DFT results

When ThBi2 (P4/nmm) is calculated with r2SCAN+rVV10, the formation energy is -0.69 eV atom⁻¹.

We ran r2SCAN+rVV10 on Sc3BTe (Pm-3m) and found that its ρ is 4.59 g/cc, its ΔE vs. competing phases is 183 meV per atom, its atomization energy per atom is 4.95 eV atom⁻¹ and its density of states at the Fermi level is 0.64 per eV per atom.